First-principles data

Crystal, Symmetry, System, Functional, Remark, Result, experiment
Cs2Ge3HfO9, #176, -, r2SCAN meta-GGA, without LO-TO splitting, highest Γ-point phonon frequency 961 1/cm, -
ordered WSe1.25Te0.75, #8, -, HSE06@PBE, -, calculated minimum direct band gap 1.459 eV, -
H3O8RbS2, #14, -, r2SCAN meta-GGA, -, E_hull 0.0 meV/atom; crystal binding energy relative to isolated atoms 4.04 eV/atom; crystallographic density Dx 2.58 g/cm³, -
NaTiCl2F2, C2/c, -, r2SCAN+U, -, electron m* (∥ c) 8.0 m₀; conduction-band effective mass along b 10 m₀, -
Ba3LiO9Pu2, #1, -, r2SCAN+U, -, net magnetization 0.00 Bohr magnetons per atom, -
I4/mmm Sr2ZnN2(001) on Pm-3m Sr3BiN(100), -, -, r2SCAN+rVV10 with HSE06 band edges, -, CBM of Sr2ZnN2 relative to Sr3BiN 0.58 eV, -
ordered In2Se2.5S0.5, #8, -2.4% uniaxial strain along [010], optB88-vdW, -, calculated Eg 0.61 eV, -
Au4GeLa2Si3 (001), #115, La termination above Si, r2SCAN meta-GGA, -, work function Φ 2.18 eV, -
B2GaInN4, #121, at 4.5 GPa, HSE06 hybrid DFT, -, calculated minimum direct band gap 3.399 eV, -
Ca3O12V4Y, #6, -, r2SCAN+U, -, mean net atomic charge of Ca from Bader analysis 1.60 e; mean net atomic charge of Y from Bader analysis 2.24 e; mean net atomic charge of V from Bader analysis 2.14 e; mean net atomic charge of O from Bader analysis -1.30 e, -
magnesium telluride, #160, -, r2SCAN+rVV10 and r2SCAN, -, maximum thickness-shear-mode (TSM) coupling coefficient k² 2.4 %; largest effective e31 of a substrate-clamped film 0.21 C/m²; highest figure of merit for piezoelectric energy harvesting 0.68 GPa, -
Cu3Ni3Pt, #176, -, r2SCAN meta-GGA, -, partial DOS of Ni 3d states at EF per eV and Ni atom 1.28; partial DOS of Pt 5d states at EF per eV and Pt atom 0.71; partial DOS of Cu 3d states at EF per eV and Cu atom 0.15, -
AsCdLaO, #129, -, r2SCAN meta-GGA, -, mean net atomic charge of La from Bader analysis 2.03 e; mean net atomic charge of Cd from Bader analysis 0.42 e; mean net atomic charge of As from Bader analysis -1.10 e; mean net atomic charge of O from Bader analysis -1.36 e, -
Ca2InIrO6, P21/c, -, PBEsol+U, -, optical permittivity ε_opt 8.27; ionic permittivity 12.6; refractive index 2.88; double refraction 0.275; reflectivity below the band gap 0.234; optical polarizability 20.5 Å³ per formula unit, -
CrMg4Rh5, #123, -, r2SCAN meta-GGA, -, K0 138 GPa, -
anti-CdCl2-type Cs2O, R-3m, -, r2SCAN+rVV10, -, K0 14 GPa, -
Al2CaGe2O8, #147, -, r2SCAN meta-GGA, -, ε∞ (isotropic average) 2.701; zero-frequency electronic refractive index (directional average) 1.644; birefringence Δn (ne − no) -0.001, "Al2CaGe2O8 (phase not stated): refractive index 1.641 (at 589 nm, least principal value)"
CoSc7Cl12, R-3, electrons, r2SCAN+SOC, "The undoped crystal's own electrons and holes change the coefficient by 10 μV/K or more up to 10²⁰ per cm³ at 300 K, up to 10²¹ at 600 K and up to 10²¹ at 900 K, and the second set's often at heavier doping and lower temperature too. Those values, of which some even have their sign reversed, hang on the gap, and on giving electrons and holes the same relaxation time. r2SCAN usually makes a gap too narrow. HSE06 gives these bands a gap of 0.65 eV; The electrons are so heavy that they may hop rather than move in bands, which the calculation assumes", "S (300 K, doping 1e+18 cm⁻³) 337 μV K⁻¹; S (300 K, doping 1e+19 cm⁻³) 249 μV K⁻¹; S (300 K, doping 1e+20 cm⁻³) -257 μV K⁻¹; S (300 K, doping 1e+21 cm⁻³) -139 μV K⁻¹", -
Bi2CaSc, #166, -, r2SCAN+rVV10, -, K0 48 GPa, -
FePt9V2, #123, -, r2SCAN meta-GGA, -, plasma energy 3.48 eV; rms band velocity at the Fermi level 3.26 ×10⁵ m/s; ρ·λ 14.9 ×10⁻¹⁶ Ω m²; plasma frequency along the direction where it is lowest 2.07 eV; largest principal plasma frequency 4.01 eV; ρλ product along the best axis 11.4 ×10⁻¹⁶ Ω m², -
CrMn4Co10Ga5, R-3m, -, r2SCAN meta-GGA, the magnetic order is undecided, net magnetization 0.00 Bohr magnetons per atom, -
"a-Hf–Al–O–N (27.9 at.% Hf, 7.4 at.% Al, 60.1 at.% O and 4.5 at.% N)", -, -, r2SCAN+rVV10, a learned potential made the glass, mass density ρm 8.53 g/cm³, -
Pb2Se3Sn4Te3, #12, -, PBE0+SOC, doubtful: it includes the strain energy of another functional's geometry, "E_mix (ref. PbSn2Te3 and PbSn2Se3, both Immm) 18.12 meV/atom", -
Ca2SrTe3, #71, "interstitial Te, in the growth that favours it most", r2SCAN+rVV10 with HSE06 band edges, -, formation energy in the +2 charge state with the Fermi level at the valence band maximum 2.01 eV; formation energy in the +1 charge state with the Fermi level at the valence band maximum 1.88 eV; formation energy in the 0 charge state with the Fermi level at the valence band maximum 1.98 eV; formation energy in the -1 charge state with the Fermi level at the valence band maximum 4.64 eV; formation energy in the -2 charge state with the Fermi level at the valence band maximum 7.17 eV, -
Y3CuZn2Al3, P-62m, -, r2SCAN meta-GGA, -, cell volume per atom 19.7 Å^3/atom, -
F6MoZn, #12, -, r2SCAN+U+rVV10, -, nearest-neighbour Mo–F distance 1.94 Å; nearest-neighbour Zn–F distance 2.01 Å, -
AgCuIn2S8Sn2, #44, -, r2SCAN meta-GGA, -, conduction-band effective mass along b 0.17 m₀; electron m* (∥ c) 0.23 m₀; effective mass of electrons along the crystallographic a axis 0.27 m₀, -
F5O7V4, #1, -, r2SCAN+U, -, electron effective mass 4.40 m₀, -
NpSeF, P-6m2, -, r2SCAN meta-GGA, -, E_hull 0.0 meV/atom; crystal binding energy relative to isolated atoms 5.56 eV/atom; crystallographic density Dx 9.12 g/cm³; formation enthalpy with spin-orbit coupling -2.890 eV/atom, -
CCo4N5, #115, -, r2SCAN meta-GGA, -, cell volume per atom 10.5 Å^3/atom, -
anti-Ruddlesden-Popper Ca4OSb2, #139, -, r2SCAN+rVV10, -, K0 55 GPa, -
Cu4MnS5, #82, +2% biaxial strain in the (001) plane, HSE06 hybrid DFT, -, density of states within about 0.2 eV of the Fermi energy 0.272 states/eV per atom; spin polarization near the Fermi level 98.09 %; largest local spin magnetic moment μ_spin 3.327 μ_B, -